Crystal  Space group  System  Functional  Remark  Result
BeHg2ZnTe4  R3m  -  r2SCAN  -  direction-averaged hole mass m_h (harmonic mean) 0.125 mₑ
Cs2K2CdAs2  R-3m, #166  -  r2SCAN  -  direction-averaged hole mass m_h (harmonic mean) 1.413 mₑ; Hill shear modulus 5.63 GPa; modulus of elasticity (Hill average) 14.93 GPa; stiffness matrix element C11 22.85 GPa; stiffness matrix element C12 8.36 GPa; stiffness matrix element C13 8.60 GPa
CaMg2P2  I4/mmm, #139  -  r2SCAN  -  direction-averaged hole mass m_h (harmonic mean) 0.452 mₑ
AgHg2I5  P1, #1  -  AM05+U  -  direction-averaged hole mass m_h (harmonic mean) 1.250 mₑ
SnSiS2Se2  P1  -  r2SCAN+D3(BJ)  -  direction-averaged hole mass m_h (harmonic mean) 0.563 mₑ
ordered CsCaAs0.5Sb0.5  P4mm, #99  with the lattice vectors of Cs2Sr2AsSb  SCAN+rVV10  -  direction-averaged hole mass m_h (harmonic mean) 2.164 mₑ
wurtz-stannite Ag2CdSiS4  -  -  AM05  -  direction-averaged hole mass m_h (harmonic mean) 0.911 mₑ
C3NH5Br  -  two-dimensional (2D) nanosheet  HSE06  doubtful  direction-averaged hole mass m_h (harmonic mean) 4.549 mₑ
KSnFBr2  P21/m, #11  two-dimensional (2D) nanosheet, 2 ML  rVV10  -  direction-averaged hole mass m_h (harmonic mean) 0.922 mₑ
C13H6F3I2N  P212121, #19  at 4 GPa  LDA  -  direction-averaged hole mass m_h (harmonic mean) 1.199 mₑ
Li2PbI4  C2/m, #12  -  PBEsol  -  direction-averaged hole mass m_h (harmonic mean) 0.618 mₑ
C13H10N4O5  C2, #5  at 0.5 GPa  r2SCAN+D3(BJ)-ATM  doubtful  direction-averaged hole mass m_h (harmonic mean) 3.328 mₑ